Computed values

[DD-RSH-CAM] rock-salt lithium hydride, Li_{i}: ε(0/+) − E_v = 5.07 eV, E_c − ε(0/+) = 0.02 eV
[PET-OMat-S (machine-learned potential)] Fe4Co2PdNi3 (space group Amm2, no. 38): heat of formation = 0.0 eV/atom
[PBEsol+D3(BJ)] C16H48Ge4Tl2P2 (space group P-1, no. 2): computed lowest direct bandgap = 3.280 eV
[DFT-LDA] MgYCo4 (space group F-43m, no. 216) (remark: doubtful: it includes the strain energy of another functional's geometry): heat of formation = -0.1 eV/atom